Calculated properties

Ag4 Ca2 Ge3 Sc1 (P-4m2, no. 115)
functional: PBEsol
unit cell volume: 205.4 Å³
number of atoms in the cell: 10

O1 Zn1 (F-43m, no. 216)
functional: WC
volume of the unit cell (Z = 4): 94.10 Å³

vacancy-ordered double perovskite Cs₂SnCl₆
functional: MACE-MPA-0 (machine-learned potential)
unit cell volume: 1247 Å³
number of formula units Z: 4

Cd2 Mg5 S4 Se3 (R3m, no. 160)
functional: PET-MAD-S 1.6+D3(BJ) (machine-learned potential)
unit cell volume (hexagonal axes, 42 atoms): 1031 Å³

Na2PtS2 (Immm)
functional: r2SCAN+D3(BJ)-ATM
unit-cell volume (10 atoms): 194.5 Å³

UCoSn5 (P4/mmm)
functional: LDA
conventional cell volume: 148.5 Å³
number of formula units Z: 1

NaFe2O3 (P-3m1)
functional: r2SCAN
unit cell volume: 61.98 Å³
number of atoms in the cell: 6
volume per atom: 10.33 Å³

Al1 Ca3 Mg2 (Cmmm, no. 65)
functional: r2SCAN
conventional cell volume: 698.6 Å³
number of formula units Z: 4
volume per atom: 29.11 Å³

Mg2Ge2As3P (C2)
functional: PET-OMAD-S (machine-learned potential)
unit cell volume: 382.6 Å³
number of formula units Z: 2

Ga1 Ti2 Zn1 (P4/mmm, no. 123)
functional: PBEsol
unit cell volume (Z = 1): 59.77 Å³

Hf2PS2 (P63/mmc)
functional: r2SCAN+rVV10
cell volume V (10 atoms): 206.9 Å³

F6 K3 Zn1 (P-1, no. 2)
functional: HSE06
cell volume (10 atoms): 167.8 Å³

Br1 Cl1 F2 Rb1 Sc1 (I4/mmm, no. 139)
functional: LDA
conventional cell volume (Z = 4): 543.6 Å³
volume per atom: 22.65 Å³

Be1 C1 N2 (I-4m2, no. 119)
functional: PET-OMat-S (machine-learned potential)
cell volume (Z = 2): 76.92 Å³

Cl2 Mg3 Te2 (I2₁3, no. 199)
functional: HSE06
cell volume V (28 atoms): 704.7 Å³

Cd1 Na2 O2 (Pbcn, no. 60)
functional: PBE
volume of the unit cell (20 atoms): 305.8 Å³

Al1 N4 Sc2 Y1 (Cmmm, no. 65)
functional: PBEsol
cell volume V (16 atoms): 180.1 Å³

B4 C4 Li1 Na3 (P-6m2, no. 187)
functional: PET-OMAD-S (machine-learned potential)
unit-cell volume: 109.6 Å³
number of formula units Z: 1

B4 MgS
functional: AM05
volume of the conventional unit cell (Z = 2): 93.31 Å³

Na2Fe2C2O7 (P-31c)
functional: PBE+U
volume of the unit cell: 351.5 Å³
number of formula units Z: 2
volume per atom: 13.52 Å³

Sr2AgScO4 (P4/mmm)
functional: r2SCAN
unit cell volume (8 atoms): 134.6 Å³

Al1 F5 Rb2 (P4/mmm, no. 123)
functional: r2SCAN
conventional cell volume: 144.2 Å³
number of atoms in the cell: 8
volume per atom: 18.02 Å³

Pb1 Si1 Ti1 (C2/c, no. 15)
functional: r2SCAN
conventional cell volume: 262.2 Å³
number of atoms in the cell: 12

Ti3Si (Fm-3m)
functional: revTPSS
cell volume V (Z = 4): 242.5 Å³
volume per atom: 15.15 Å³

fcc Cu
functional: r2SCAN+rVV10
unit cell volume: 45.16 Å³
number of atoms in the cell: 4

Al6 Co5 Pt1 (Cmmm, no. 65)
functional: BEEF-vdW
unit-cell volume: 293.8 Å³
number of formula units Z: 2

Ba1 Cl3 Li1 (Cmcm, no. 63)
functional: r2SCAN+rVV10
unit cell volume: 481.4 Å³
number of formula units Z: 4

Mg2 Si1 (Fm-3m, no. 225)
functional: PBEsol
conventional cell volume: 253.0 Å³
number of formula units Z: 4

BeMnF4 (Cmcm)
functional: r2SCAN+U
volume of the conventional unit cell: 285.4 Å³
number of formula units Z: 4
volume per atom: 11.89 Å³

Cr1 N1 Sb1 (P4/nmm, no. 129)
functional: PBE
conventional cell volume (Z = 2): 99.40 Å³

Nb1 Pd1 Ti2 (Cmmm, no. 65)
functional: HSE06
unit cell volume: 130.8 Å³
number of formula units Z: 2

Ba1 Fe1 La1 O6 Ru1 (I-4, no. 82)
functional: MACE-MPA-0 (machine-learned potential)
unit cell volume: 260.3 Å³
number of atoms in the cell: 20